Simulation summary

Compound, Symmetry, Method, Incompressibility [GPa]
FeGa, "R-3m, no. 166", r2SCAN, 129